Sr8AsP3Br4 (space group R-3m, #166) by r2SCAN+rVV10 => average Bader charge of Sr 1.46 e, average Bader charge of As -2.01 e, average Bader charge of P -2.04 e, average Bader charge of Br -0.88 e